Calculated properties

Within LAK, barium disilicide (No. 57) is found to have a unit cell volume (Z = 8) of 778.1 Å³.
Al3N4Sc (No. 8) was studied in PET-OMat-S (machine-learned potential), where its unit cell volume equals 369.9 Å³ and its number of formula units Z equals 4.